DFT results

Nb$_6$WSn in Pm$\bar{3}$, cubic by DFT (r2SCAN) -> principal EFG component V$_{zz}$ at the Nb site -11.8 ×10²¹ V/m², niobium electric field gradient (EFG) asymmetry parameter 0.78, Nb NQCC (absolute value) 91.6 MHz, position of the highest-frequency peak in the niobium NQR spectrum 14.5 MHz, principal EFG component V$_{zz}$ at the W site 0.00 ×10²¹ V/m², principal EFG component V$_{zz}$ at the Sn site 0.00 ×10²¹ V/m²
MnFeSi in Pnma by DFT (r2SCAN) -> principal EFG component V$_{zz}$ at the Si site -2.23 ×10²¹ V/m², silicon electric field gradient (EFG) asymmetry parameter 0.57
Ti$_3$MnAl$_3$Ge$_2$ in P$\bar{6}$2m, hexagonal by DFT (r2SCAN) -> principal EFG component V$_{zz}$ at the Ti site -2.60 ×10²¹ V/m², titanium electric field gradient (EFG) asymmetry parameter 0.46, Ti NQCC (absolute value) 15.5 MHz, position of the highest-frequency peak in the titanium NQR spectrum 3.25 MHz, principal EFG component V$_{zz}$ at the Mn site -0.70 ×10²¹ V/m², manganese electric field gradient (EFG) asymmetry parameter 0.00
C$_{24}$H$_{30}$Cd$_2$N$_2$O$_{10}$ in P$\bar{1}$, triclinic by r²SCAN+rVV10 -> principal EFG component V$_{zz}$ at the N site -6.92 ×10²¹ V/m², nitrogen electric field gradient (EFG) asymmetry parameter 0.39, N NQCC (absolute value) 3.42 MHz, position of the highest-frequency peak in the nitrogen NQR spectrum 2.90 MHz, principal EFG component V$_{zz}$ at the Cd site -5.85 ×10²¹ V/m², cadmium electric field gradient (EFG) asymmetry parameter 0.43
SrEr$_2$Se$_4$ in Pnma, orthorhombic by r²SCAN+rVV10 -> principal EFG component V$_{zz}$ at the Sr site 0.25 ×10²¹ V/m², strontium electric field gradient (EFG) asymmetry parameter 0.44, Sr NQCC (absolute value) 1.86 MHz, position of the highest-frequency peak in the strontium NQR spectrum 0.304 MHz
La$_3$TeO$_6$Cl$_3$ in P6$_3$/m, hexagonal by DFT (r2SCAN) -> principal EFG component V$_{zz}$ at the La site -4.28 ×10²¹ V/m², lanthanum electric field gradient (EFG) asymmetry parameter 0.44, La NQCC (absolute value) 21.3 MHz, position of the highest-frequency peak in the lanthanum NQR spectrum 4.48 MHz, principal EFG component V$_{zz}$ at the Te site -7.72 ×10²¹ V/m², tellurium electric field gradient (EFG) asymmetry parameter 0.00
SrFe12O19 in P63/mmc by r²SCAN+U -> principal EFG component V$_{zz}$ at the Sr site -2.46 ×10²¹ V/m², strontium electric field gradient (EFG) asymmetry parameter 0.00, Sr NQCC (absolute value) 18.1 MHz, position of the highest-frequency peak in the strontium NQR spectrum 3.02 MHz
Cs$_2$SrU$_3$Se$_8$ in R3m, rhombohedral by r²SCAN+rVV10 -> principal EFG component V$_{zz}$ at the Sr site 3.55 ×10²¹ V/m², strontium electric field gradient (EFG) asymmetry parameter 0.00, Sr NQCC (absolute value) 26.2 MHz, position of the highest-frequency peak in the strontium NQR spectrum 4.36 MHz
MgCu8 in I4/mmm by DFT (r2SCAN) -> principal EFG component V$_{zz}$ at the Mg site -0.24 ×10²¹ V/m², magnesium electric field gradient (EFG) asymmetry parameter 0.00, Mg NQCC (absolute value) 1.15 MHz, position of the highest-frequency peak in the magnesium NQR spectrum 0.345 MHz
TlAg$_2$ICl$_2$ in P2$_1$/m, monoclinic by r²SCAN+rVV10 -> principal EFG component V$_{zz}$ at the Tl site -5.98 ×10²¹ V/m², thallium electric field gradient (EFG) asymmetry parameter 0.71, principal EFG component V$_{zz}$ at the Ag site 2.87 ×10²¹ V/m², silver electric field gradient (EFG) asymmetry parameter 0.51, principal EFG component V$_{zz}$ at the I site 29.6 ×10²¹ V/m², iodine electric field gradient (EFG) asymmetry parameter 0.22
Cs$_2$LiGaF$_6$ in P$\bar{3}$m1, trigonal by DFT (r2SCAN) -> principal EFG component V$_{zz}$ at the Cs site 4.08 ×10²¹ V/m², cesium electric field gradient (EFG) asymmetry parameter 0.00, Cs NQCC (absolute value) 0.338 MHz, position of the highest-frequency peak in the cesium NQR spectrum 0.072 MHz, principal EFG component V$_{zz}$ at the Li site 0.111 ×10²¹ V/m², lithium electric field gradient (EFG) asymmetry parameter 0.00
LaRuAs$_2$ in I4/mmm, tetragonal by DFT (r2SCAN) -> principal EFG component V$_{zz}$ at the La site -7.76 ×10²¹ V/m², lanthanum electric field gradient (EFG) asymmetry parameter 0.00, La NQCC (absolute value) 38.7 MHz, position of the highest-frequency peak in the lanthanum NQR spectrum 8.28 MHz, principal EFG component V$_{zz}$ at the Ru site 3.42 ×10²¹ V/m², ruthenium electric field gradient (EFG) asymmetry parameter 0.00